DFT (LDA) run on ordered Ti0.5Hf0.5WSi2 (Pmm2, no. 25) finished: cell volume (8 atoms) = 119.7 Å³, volume per atom = 14.96 Å³
r2SCAN+U run on BaCoInO4 (P212121) finished: volume of the conventional unit cell = 408.0 Å³, number of formula units Z = 4
DFT (r2SCAN) run on ScIrGe (Pnma) finished: cell volume V = 199.9 Å³, number of formula units Z = 4, volume per atom = 16.66 Å³
PET-MAD-S 1.6 (machine-learned potential) run on AlInSb2 (R3m, no. 160) finished: cell volume (hexagonal axes) = 385.7 Å³, number of formula units Z = 3
GFN1-xTB (tight binding) run on Si7C3 (Cm, no. 8) finished: volume of the unit cell = 302.8 Å³, number of atoms in the cell = 20, volume per atom = 15.14 Å³
DFT (r2SCAN) run on MgSr2Ge2O7 (P-421m, no. 113) finished: cell volume (24 atoms) = 355.4 Å³, volume per atom = 14.81 Å³
DFT (PBEsol) run on LaNaSe2 (R-3m, no. 166) finished: unit cell volume (hexagonal axes) = 332.3 Å³, number of atoms in the cell = 12, volume per atom = 27.69 Å³
DFT (r2SCAN) run on Li3TaPd3S4 (P-43m) finished: unit cell volume (Z = 1) = 197.8 Å³
DFT (r2SCAN) run on PtScGe (F-43m, no. 216) finished: unit-cell volume (12 atoms) = 232.4 Å³
r2SCAN+rVV10 run on RhTa2Te6 (C2/m, no. 12) finished: unit-cell volume (18 atoms) = 476.3 Å³, volume per atom = 26.46 Å³
DFT (r2SCAN) run on CrW4Nb2Ta (C2/m, no. 12) finished: cell volume = 257.0 Å³, number of atoms in the cell = 16, volume per atom = 16.06 Å³
r2SCAN+rVV10 run on CdMg3S4 (R-3m, no. 166) finished: unit-cell volume (hexagonal axes) = 433.9 Å³, number of formula units Z = 3
DFT (PBE) run on CuO (P63mc, no. 186) finished: conventional cell volume (4 atoms) = 46.43 Å³
DFT (r2SCAN) run on rock-salt InN (Fm-3m) finished: cell volume = 100.8 Å³, number of atoms in the cell = 8, volume per atom = 12.60 Å³
DFT (PBEsol) run on PbTlAu2 (P-6m2, no. 187) finished: unit cell volume (Z = 1) = 97.24 Å³, volume per atom = 24.31 Å³
DFT (r2SCAN) run on IrTbGe (Pnma, no. 62) finished: volume of the unit cell (Z = 4) = 224.9 Å³
DFT (PBEsol) run on MnMoVGe (F-43m, no. 216) (remark: not the ground state) finished: unit-cell volume (Z = 4) = 209.2 Å³
PBE+D3 run on Cu2MgSr2Bi2O8 (I4/mmm, no. 139) finished: cell volume V (30 atoms) = 426.4 Å³
DFT (PBE) run on MnYSi (P4/nmm, no. 129) finished: volume of the unit cell = 110.3 Å³, number of formula units Z = 2
PET-OMat-S+D3(BJ) (machine-learned potential) run on Be2MgP2 (P-3m1, no. 164) finished: unit cell volume = 68.59 Å³, number of formula units Z = 1
r2SCAN+rVV10 run on CeAg2Cl8 (C2/c) finished: conventional cell volume = 1185 Å³, number of formula units Z = 4
hybrid DFT (HSE06) run on Mo3C (Pnma, no. 62) finished: unit-cell volume = 201.0 Å³, number of formula units Z = 4
DFT (PBEsol) run on MoTa2 (P4/mmm, no. 123) finished: cell volume = 100.6 Å³, number of atoms in the cell = 6
PET-OMAD-S (machine-learned potential) run on SnGe8Si3 (P3m1, no. 156) finished: cell volume V = 274.7 Å³, number of formula units Z = 1, volume per atom = 22.89 Å³
DFT (r2SCAN) run on Ni4ScAs2 (P42/mnm, no. 136) finished: volume of the conventional unit cell (14 atoms) = 184.2 Å³, volume per atom = 13.16 Å³
DFT (PBEsol) run on Ti3Ir2ZnGaAl2 (Amm2) finished: cell volume V (Z = 2) = 267.5 Å³, volume per atom = 14.86 Å³
DFT (r2SCAN) run on NiCoRuSi6 (Imm2, no. 44) finished: cell volume = 241.3 Å³, number of atoms in the cell = 18
DFT (PBE) run on LaRbSi4 (Pmmm, no. 47) finished: unit cell volume (Z = 1) = 165.9 Å³
DFT (r2SCAN) run on SnLiSb (R3m, no. 160) finished: unit cell volume (hexagonal axes, 9 atoms) = 241.2 Å³, volume per atom = 26.80 Å³
DFT (PBEsol) run on B2AlAs3 (I-4m2, no. 119) finished: conventional cell volume = 197.5 Å³, number of atoms in the cell = 12
DFT (r2SCAN) run on GaNi2CaSi (I4mm, no. 107) finished: cell volume = 158.9 Å³, number of atoms in the cell = 10
DFT (r2SCAN) run on AlIn5O4 (R-3m, no. 166) finished: cell volume (hexagonal axes) = 484.5 Å³, number of formula units Z = 3, volume per atom = 16.15 Å³